Simulation summary

CaMgTi2O6 (R3); r²SCAN; max. polar LO freq.: 786 1/cm
HNiTe2 (Pmn2_1); LAK (remark: doubtful); extinction coefficient at 589 nm: 2.299
Hf6RhSb2 (P-62m); PBEsol + SOC; superconducting gap parameter Δ: 0.016 meV; London penetration length: 68 nm; superconducting coherence length: 3900 nm; Sommerfeld constant γ including the electron-phonon factor (1 + λ): 16 mJ/(K² mol of formula units); spin-summed Fermi-level DOS: 0.55 per eV per atom; intraband plasma frequency Ωp: 3.4 eV
C14H8N6O2 (P2_1/c); r2SCAN+rVV10; mean Bader effective charge QB of C: 0.46 e; mean Bader effective charge QB of H: 0.13 e; mean Bader effective charge QB of O: -1.15 e; mean Bader effective charge QB of N: -0.86 e